By experiment, one obtains for GdS (Fm-3m, 8 atoms per cell) a unit cell volume of 172 Å³.